Computed values

CoPtSi4 (space group P4/mmm) by DFT-PBEsol → unit-cell volume 84.46 Å³, number of formula units Z 1
EuHgGe (space group Imm2) by PBE+U → unit-cell volume 929.5 Å³, number of atoms in the cell 36, volume per atom 25.82 Å³
CSe2 (space group P42/mnm) by MACE-MPA-0+D3(BJ) (machine-learned potential) → unit-cell volume (Z = 2) 175.8 Å³
Sc4AlInN6 (space group C2/m) by PET-OMAD-S+D3(BJ) (machine-learned potential) → unit-cell volume (Z = 2) 256.0 Å³, volume per atom 10.67 Å³
Cu (space group Fm-3m) by DFT-PBE → unit-cell volume 48.00 Å³, number of atoms in the cell 4
ZnTlAlO4 (space group R3m) by rVV10+U → unit-cell volume (hexagonal axes) 252.8 Å³, number of atoms in the cell 21, volume per atom 12.04 Å³
WNi3 (space group P4/mmm) by MACE-MPA-0 (machine-learned potential) → unit-cell volume 48.82 Å³, number of atoms in the cell 4
Zn6Sn (space group R-3m) by DFT-PBEsol → unit-cell volume (hexagonal axes, Z = 3) 348.8 Å³, volume per atom 16.61 Å³
PtCuGe2 (space group Pnnm) by DFT-PBE → unit-cell volume 135.3 Å³, number of atoms in the cell 8
MgPb2ZnTe4 (space group R3m) by MACE-MPA-0 (machine-learned potential) → unit-cell volume (hexagonal axes) 939.2 Å³, number of formula units Z 3, volume per atom 39.13 Å³
Ta2Nb2CN3 (space group Pmm2) by PET-OMat-S (machine-learned potential) → unit-cell volume 89.36 Å³, number of formula units Z 1
Ti4C3Sn (space group R-3m) by PET-OMAD-S (machine-learned potential) → unit-cell volume (hexagonal axes) 294.9 Å³, number of formula units Z 3, volume per atom 12.29 Å³
Au2SnSb (space group P4/mmm) by DFT-PBEsol → unit-cell volume (4 atoms) 90.24 Å³
Ga6P2As3Sb (space group P-4m2) by DFT (r2SCAN) → unit-cell volume 273.8 Å³, number of atoms in the cell 12
SiAsH (space group P21/m) by HSE06+D3 → unit-cell volume 211.2 Å³, number of formula units Z 4
NiCoAl5 (space group R3m) by DFT-PBEsol → unit-cell volume (hexagonal axes, Z = 3) 289.9 Å³
MgNi2Ga (space group Fm-3m) by DFT-PBEsol → unit-cell volume 199.3 Å³, number of atoms in the cell 16
calcite CaCO3 (space group R-3c) by PBE+D3 → unit-cell volume (hexagonal axes) 370.8 Å³, number of formula units Z 6
Cu2GeS3 (space group P31m) by SOGGA → unit-cell volume (Z = 2) 214.6 Å³
Hg2SnGeP4 (space group I-4) by DFT (r2SCAN) → unit-cell volume (16 atoms) 382.3 Å³, volume per atom 23.89 Å³
Sr5Ag2Ga (space group I4/mcm) by DFT (r2SCAN) → unit-cell volume (Z = 4) 1134 Å³, volume per atom 35.44 Å³
BaLuSnS (space group Cmcm) by DFT (r2SCAN) → unit-cell volume 462.2 Å³, number of formula units Z 4
Cs3NaIn2Br6 (space group C2/m) by r²SCAN+rVV10 → unit-cell volume 930.2 Å³, number of atoms in the cell 24, volume per atom 38.76 Å³
MgPb3 (space group Pm-3m) by TPSS → unit-cell volume (Z = 1) 114.9 Å³
Pt4Pd3In (space group I4/mmm) by SevenNet-0 (machine-learned potential) → unit-cell volume (16 atoms) 258.2 Å³
Mg6B14O25(PO4)Cl (space group F23) by DFT (r2SCAN) → unit-cell volume (Z = 4) 1836 Å³
BiSbTe2O7 (space group C2/m) by DFT-PBEsol → unit-cell volume 694.9 Å³, number of formula units Z 4
Zn3WO5 (space group P3) by DFT (r2SCAN) → unit-cell volume (Z = 6) 649.6 Å³, volume per atom 12.03 Å³
CuFe5Se8 (space group F-43m) by DFT-PBEsol (remark: doubtful) → unit-cell volume (Z = 4) 946.3 Å³, volume per atom 16.90 Å³
CsTa3SnSb4 (space group P6/mmm) by r²SCAN+rVV10 → unit-cell volume (Z = 1) 264.2 Å³, volume per atom 29.35 Å³
wolframite-type GaTaO4 by hybrid DFT (HSE06) → unit-cell volume (12 atoms) 127.5 Å³
BaCoGa6 (space group P4/mmm) by SG4 → unit-cell volume (8 atoms) 148.7 Å³, volume per atom 18.59 Å³